Computed values

Compound	Symmetry	Theory	Remark	Result	experimental value
Bi4Ta2O11	P-1	r²SCAN	without LO-TO splitting	highest zone-center phonon frequency 902 cm-1	-
V2BC	Cmcm	r²SCAN	-	nearest neighbours (B–B) 1.77 Å; nearest neighbours (V–C) 1.94 Å	-
HfZrCSe	P63mc	r²SCAN	-	plasma frequency 3.06 eV; rms Fermi velocity 5.98 ×10⁵ m/s; resistivity times mean free path 34.4 ×10⁻¹⁶ Ω m²; lowest plasma frequency 2.54 eV; highest plasma frequency 3.30 eV; resistivity times mean free path along best axis 29.0 ×10⁻¹⁶ Ω m²	-
Ta5Sb	Cmmm	r²SCAN	-	volume 18.4 Å³/atom	-
LaRu2 on 3C-SiC(110)	-	r²SCAN with HSE06 band edges	this method failed its lab check	electron barrier 0.19 eV; hole barrier 2.04 eV	-
S	P212121	HSE06	-	computed band gap 2.54 eV	S (orthorhombic, Fddd): band gap = 2.6 eV
BeCdSn2P4	I-4	r²SCAN	signs depend on the cell's orientation	electrons' part of the Pockels coefficient (r41) 2.14 pm/V; electrons' part of the Pockels coefficient (r63) 2.14 pm/V; electrons' part of the Pockels coefficient (r51) 0.83 pm/V; electrons' part of the Pockels coefficient (r13) 0.83 pm/V	-
PdSe2 monolayer/Ti(10-10) interface	-	r²SCAN+rVV10 with HSE06 band edges	the sheet didn't stay whole; this method failed a lab check: a barrier's change between two contacts, against spectra	electron barrier 1.29 eV; hole barrier 0.951 eV	-